PBEsol+DMFT run on RhCo3 (P4/mmm) finished: Sommerfeld coefficient γ = 49.00 mJ/(mol K²)
DFT (r2SCAN) run on ThZr2Sn (Cmcm) finished: energy above the convex hull = 0.0 meV atom⁻¹, cohesive energy = 5.57 eV/atom, DOS(EF) = 0.72 per eV per atom, γ_band = 6.80 mJ/(mol K²), density ρ = 8.25 g cm⁻³, ΔEf with SOC = -0.434 eV/atom
DFT (r2SCAN) run on Ni2GeTe (Pmmn) finished: energy above the convex hull = 85 meV atom⁻¹, cohesive energy = 4.03 eV/atom, DOS(EF) = 0.48 per eV per atom, γ_band = 4.52 mJ/(mol K²), density ρ = 8.29 g cm⁻³, ΔEf with SOC = -0.164 eV/atom
first-order quasi-harmonic phonons in HSE06 (with r²SCAN's k-mesh correction) run on NaHf4N5 (Immm) finished: αL (directional avg., 300 K, HSE06) = 7.3 10⁻⁶/K, HSE06 average coefficient of linear thermal expansion between 300 and 1000 K = 8.4 10⁻⁶/K, average Grüneisen parameter at 300 K (HSE06) = 1.76, thermal pressure coefficient γV at 300 K calculated with HSE06 = 4.93 MPa/K, KR (300 K, HSE06) = 223.1 GPa, isobaric molar heat capacity at 300 K using the HSE06 hybrid functional = 201 J/(mol K)
DFT (r2SCAN) run on Zr2S3 (C2/m) finished: energy above the convex hull = 0.0 meV atom⁻¹, cohesive energy = 5.92 eV/atom, DOS(EF) = 0.47 per eV per atom, γ_band = 5.50 mJ/(mol K²), density ρ = 4.51 g cm⁻³ [experimental value: Zr2S3 (cubic): density 4.29 g/cm³ (theoretical density)]
r²SCAN, quasi-harmonic to first order, at constant pressure, with the electrons' part, if any run on Mg3Ni3Al2 (P4/mmm) finished: r2SCAN isobaric heat capacity at 300 K = 186.4 J/(mol K)
DFT (r2SCAN) run on LaZn2GaGe (P4/nmm) finished: energy above the convex hull = 0.0 meV atom⁻¹, cohesive energy = 3.30 eV/atom, DOS(EF) = 0.16 per eV per atom, γ_band = 1.90 mJ/(mol K²), density ρ = 7.02 g cm⁻³
DFT (r2SCAN) run on Ni5Ir2Zn (Fmm2) finished: energy above the convex hull = 39 meV atom⁻¹, cohesive energy = 4.91 eV/atom, DOS(EF) = 1.12 per eV per atom, γ_band = 21.12 mJ/(mol K²), density ρ = 12.98 g cm⁻³, ΔEf with SOC = -0.045 eV/atom
PBEsol+DMFT run on ScTiCu4GeAl (P4/mmm) finished: Sommerfeld coefficient γ = 7.288 mJ/(mol K²)
DFT (r2SCAN) run on SrCa4InAl5 (P-6m2) finished: energy above the convex hull = 30 meV atom⁻¹, cohesive energy = 3.12 eV/atom, DOS(EF) = 0.49 per eV per atom, γ_band = 12.8 mJ/(mol K²), density ρ = 2.85 g cm⁻³
r²SCAN+rVV10 run on amorphous Al80Ca20 oxynitride with 5% N (remark: a learned potential made the glass) finished: phonon entropy Sph (T = 300 K) = 1.79 k_B per atom, ZPE = 85.7 meV atom⁻¹
DFT (r2SCAN) run on Rb2BiCu3F12 (R-3m) finished: energy above the convex hull = 38 meV atom⁻¹, cohesive energy = 3.71 eV/atom, DOS(EF) = 0.06 per eV per atom, γ_band = 2.3 mJ/(mol K²), density ρ = 4.94 g cm⁻³, ΔEf with SOC = -2.227 eV/atom